Calculated properties

With r2SCAN, we obtain for the tantalum molybdenum carbide TaMoC in No. 129 a volume of 12.7 Å³/atom.